Computed values

Al₃Ga₃NP₅ (Pmm2, no. 25) was studied in LDA, where its cell volume V equals 220.6 Å³, its number of atoms in the cell equals 12 and its volume per atom equals 18.38 Å³.
NbBaO₂N (P3₁, no. 144) was studied in r2SCAN, where its cell volume V equals 213.3 Å³ and its number of formula units Z equals 3.
Sb₄S₃Se₃ (P2/m, no. 10) was studied in PET-OMAD-S+D3(BJ) (machine-learned potential), where its unit cell volume equals 240.1 Å³ and its number of atoms in the cell equals 10.
Ga3Al2N2SbP2 (Cm) was studied in PET-OMat-S (machine-learned potential), where its volume of the unit cell (Z = 2) equals 352.1 Å³.
Within PBEsol+D3, strontium trisulfide (Aea2, no. 41) is found to have a unit cell volume (Z = 4) of 377.7 Å³.
Within r2SCAN, SnMnNa₂P (P4/nmm, no. 129) is found to have a unit cell volume (Z = 2) of 221.5 Å³.
Pd₂SiGeS₆ (Cm, no. 8) was studied in r2SCAN+rVV10, where its cell volume V (20 atoms) equals 421.6 Å³.
Si₅C₄Ge (I4̄, no. 82) was studied in PET-OMAD-S+D3(BJ) (machine-learned potential), where its cell volume (20 atoms) equals 235.0 Å³.
GeSiO4 (P2) was studied in rigid-ion Morse (force field), where its unit cell volume equals 259.6 Å³ and its number of formula units Z equals 3.
Within r2SCAN, MgHfSn2 (R-3m) is found to have a unit cell volume (hexagonal axes) of 272.2 Å³ and a number of atoms in the cell of 12.
Within PET-OMat-S (machine-learned potential), Al₂InNSb₂ (Cm, no. 8) is found to have a cell volume V of 284.1 Å³, a number of formula units Z of 2 and a volume per atom of 23.67 Å³.
Within r2SCAN, SnZrPb₂O₆ (P4mm, no. 99) is found to have a volume of the conventional unit cell (10 atoms) of 141.9 Å³.
Within SevenNet-0 (machine-learned potential), Au₅Pd₆Fe (Cmmm, no. 65) is found to have a cell volume V (Z = 2) of 392.1 Å³ and a volume per atom of 16.34 Å³.
Pt₃LuGe (P4mm, no. 99) was studied in r2SCAN, where its cell volume V equals 92.52 Å³ and its number of atoms in the cell equals 5.
Within rev-vdW-DF2, plumbous iodide (Pmmn, no. 59) is found to have a unit cell volume (Z = 2) of 260.6 Å³ and a volume per atom of 43.44 Å³.
Within PET-OMAD-S+D3(BJ) (machine-learned potential), Al₈N₇As (Fmm2, no. 42) is found to have a unit-cell volume (64 atoms) of 731.0 Å³.